DFT results

We ran r²SCAN on CaHo2ZrN4 (Fmm2) and found that its cell volume (32 atoms) is 445.1 Å³. When BaCaZrTiO₆ (F4̄3m, cubic) is calculated with PBE, the cell volume is 537.3 Å³ and the number of formula units Z is 4. When Gd₈Al₇SbO₂₄ (P1̄, triclinic) is calculated with r²SCAN, the cell volume is 440.4 Å³ and the number of atoms in the cell is 40. We ran HSE06+D3(BJ) on LuHCl (R-3m) and found that its cell volume (hexagonal axes) is 296.8 Å³, its number of atoms in the cell is 18 and its volume per atom is 16.49 Å³. We ran r²SCAN+D3(BJ) on SiS (Cmc21) and found that its cell volume is 176.6 Å³ and its number of formula units Z is 4. We ran r²SCAN+rVV10 on HfICl2 (Pmmn) and found that its cell volume (16 atoms) is 498.9 Å³. When SnPS3 (R-3) is calculated with rev-vdW-DF2, the cell volume (hexagonal axes) is 720.0 Å³, the number of formula units Z is 6 and the volume per atom is 24.00 Å³. We ran r²SCAN+rVV10 on K₄SeS₂ (R3̄m, rhombohedral) and found that its cell volume (hexagonal axes) is 652.5 Å³ and its number of atoms in the cell is 21. When WNi₃ (P6₃/mmc, hexagonal) is calculated with PBEsol, the cell volume is 92.32 Å³ and the number of formula units Z is 2. When CaMg₇WO₄(SO₄)₇ (P1, triclinic) is calculated with r²SCAN0, the cell volume (48 atoms) is 552.5 Å³ and the volume per atom is 11.51 Å³. When ZrSnO₄ (I4₁/a, tetragonal) is calculated with SevenNet-0 (machine-learned potential), the cell volume is 286.2 Å³ and the number of atoms in the cell is 24. We ran PBEsol on silicon(IV) oxide (P3₁21, trigonal) and found that its cell volume is 115.4 Å³ and its number of formula units Z is 3. When YTi4N5 (P21/m) is calculated with r²SCAN, the cell volume (40 atoms) is 415.6 Å³ and the volume per atom is 10.39 Å³. When CuPt-ordered In₀.₅Ga₀.₅Sb is calculated with r²SCAN+rVV10, the cell volume (hexagonal axes, 12 atoms) is 378.7 Å³. When Si₃P₄ (I4̄3d, cubic) is calculated with AM05, the cell volume (28 atoms) is 505.2 Å³. We ran r²SCAN on TaP2 (C2/m) and found that its cell volume is 191.3 Å³ and its number of atoms in the cell is 12.